Simulation summary

formula  method  remark  result
tetragonal RbN3(001) on an orthorhombic CaCl2(010) substrate  r2SCAN+rVV10  -  interfacial work of separation 0.69 J m-2; minimum distance across the interface d_min 2.41 Å; interface dipole -0.54 eV
Cmcm VB(010) on Fm-3m ZrN(100)  r2SCAN+rVV10  -  interfacial work of separation 2.77 J m-2; minimum distance across the interface d_min 2.06 Å; work function difference (VB minus ZrN) 2.15 eV
P63mc ZnO(0001)A on P63/mmc InGaO3(0001)  r2SCAN+rVV10  -  interfacial work of separation 1.79 J m-2; minimum distance across the interface d_min 1.80 Å; interface dipole -0.118 eV
orthorhombic MgTe2O5(001) on a cubic BaSnO3(110) substrate  r2SCAN+rVV10  -  interfacial work of separation 0.623 J m-2; minimum distance across the interface d_min 2.04 Å; interface dipole -1.17 eV
cubic NaCl(100) on a rhombohedral Sr2NI(10-11) substrate  r2SCAN+rVV10  -  interfacial work of separation 0.196 J m-2; minimum distance across the interface d_min 2.98 Å; interface dipole -1.00 eV
I4/mmm In(101) on R-3m B13C2(0001)  r2SCAN+rVV10  -  interfacial work of separation 2.01 J m-2; minimum distance across the interface d_min 2.43 Å; work function difference (In minus B13C2) -1.30 eV
P-3m1 HfS2(0001) on C2/m Lu2Si2O7(010)  r2SCAN+rVV10  -  interfacial work of separation 0.44 J m-2; minimum distance across the interface d_min 2.80 Å; interface dipole -0.03 eV
tetragonal InGaSb2(100) [zincblende (110)] on a cubic Cu3VS4(110) substrate  r2SCAN+rVV10  -  interfacial work of separation 0.74 J m-2; minimum distance across the interface d_min 2.53 Å; interface dipole 0.15 eV
Cmmm Nb5B6(010) on Cmcm NbB(010), fit 2  r2SCAN+rVV10  -  interfacial work of separation 7.48 J m-2; minimum distance across the interface d_min 2.56 Å; work function difference (Nb5B6 minus NbB) -0.0459 eV
cubic BeTe(110) on an orthorhombic Bi2TeO5(100) substrate  r2SCAN+rVV10  -  interfacial work of separation 0.709 J m-2; minimum distance across the interface d_min 1.56 Å; interface dipole 1.65 eV
rhombohedral RbSmO2(0001) on an orthorhombic GeS(100) substrate  r2SCAN+rVV10  -  interfacial work of separation 0.265 J m-2; minimum distance across the interface d_min 3.58 Å; interface dipole -2.08 eV
tetragonal RuO2(110) on a cubic Na(110) substrate  r2SCAN+rVV10  -  interfacial work of separation 2.07 J m-2; minimum distance across the interface d_min 2.17 Å; work function difference (RuO2 minus Na) 2.83 eV
I-42d ZnSnP2(100) on Fd-3m Si(100), fit 3  r2SCAN+rVV10  -  interfacial work of separation 1.58 J m-2; closest atomic contact across the interface 2.29 Å; interface dipole 0.32 eV
cubic ZrB12(111) on a cubic Cu(111) substrate  r2SCAN+rVV10  -  interfacial work of separation 3.96 J m-2; minimum distance across the interface d_min 2.09 Å; work function difference (ZrB12 minus Cu) 1.29 eV
cubic AlP(110) on a monoclinic Al2O3(100) substrate  r2SCAN+rVV10  -  interfacial work of separation 0.524 J m-2; minimum distance across the interface d_min 1.89 Å; interface dipole 1.04 eV
AgMg(110) on MoSi-ended Mo3Si(001) (A15 structure)  r2SCAN+rVV10  -  interfacial work of separation 2.56 J m-2; work of adhesion W_ad (at most 2γ_metal) 2.18 J m-2; contact angle 0 deg; interfacial distance 2.36 Å
cubic LiBr(100) on a tetragonal BiOF(001) substrate  r2SCAN+rVV10  -  interfacial work of separation 0.72 J m-2; minimum distance across the interface d_min 1.95 Å; interface dipole 1.04 eV
cubic Ti3AlC(110) on an orthorhombic RuAs2(010) substrate  r2SCAN+rVV10  this method failed a lab check: work of separation  interfacial work of separation 3.80 J m-2
Pnma TlAgTe(100) on R-3c Al2O3(01-12)  r2SCAN+rVV10  -  interfacial work of separation 0.552 J m-2; minimum distance across the interface d_min 2.62 Å; interface dipole -0.505 eV
Li(110) bonded to β-silicon nitride-type Si3N4(10−10)  r2SCAN+rVV10  this method failed its lab check  interfacial work of separation 2.85 J m-2; work of adhesion W_ad (at most 2γ_metal) 1.10 J m-2; contact angle 0 deg
Pnnm OsSb2(010) on P63/mmc MoSe2(0001)  r2SCAN+rVV10  -  interfacial work of separation 0.356 J m-2; minimum distance across the interface d_min 3.51 Å; interface dipole -0.0923 eV
TiO2(100) (P4_2/mnm) on a hexagonal Si3N4(10-10) substrate, fit 2  r2SCAN+rVV10  -  interfacial work of separation 1.54 J m-2; minimum distance across the interface d_min 1.68 Å; interface dipole -1.47 eV
tetragonal Ir3Si(001) on a cubic Cu(110) substrate, fit 4  r2SCAN+rVV10  -  interfacial work of separation 4.20 J m-2; minimum distance across the interface d_min 2.43 Å; work function difference (Ir3Si minus Cu) 0.808 eV
tetragonal BAsO4(100) on a monoclinic La2SiO5(010) substrate  r2SCAN+rVV10  -  interfacial work of separation 0.85 J m-2; minimum distance across the interface d_min 1.43 Å; interface dipole 1.80 eV
bilayer In2Te5  r2SCAN+rVV10  this method failed a lab check: work of separation  work of adhesion 0.286 J m-2
Pm-3n W(110) on P-4m2 AlInP2(100) [zincblende (110)]  r2SCAN+rVV10  this method failed a lab check: work of separation  interfacial work of separation 3.47 J m-2
tetragonal Na2HgO2(001) on a hexagonal BN(0001) substrate  r2SCAN+rVV10  -  interfacial work of separation 0.326 J m-2; minimum distance across the interface d_min 2.83 Å; interface dipole -0.144 eV
monoclinic AlGa3N4(010) [wurtzite (11-20)] on a hexagonal AgCoO2(0001) substrate  r2SCAN+rVV10  -  interfacial work of separation 2.11 J m-2; minimum distance across the interface d_min 2.10 Å; interface dipole 0.26 eV
cubic V(100) on a cubic GaSb(100) substrate, fit 2  r2SCAN+rVV10  this method failed a lab check: work of separation  interfacial work of separation 2.89 J m-2
P42/mbc PdSe(100) on P3121 Te(10-10)  r2SCAN+rVV10  -  interfacial work of separation 0.71 J m-2; minimum distance across the interface d_min 2.61 Å; interface dipole 0.67 eV
tetragonal HgCdTe2(001) [zincblende (100)] on a cubic Mg2Si(110) substrate  r2SCAN+rVV10  -  interfacial work of separation 0.758 J m-2; minimum distance across the interface d_min 2.64 Å; interface dipole 0.135 eV
cubic Ta(110) on a cubic BaMoO3(110) substrate  r2SCAN+rVV10  -  interfacial work of separation 2.75 J m-2; minimum distance across the interface d_min 2.05 Å; work function difference (Ta minus BaMoO3) 1.49 eV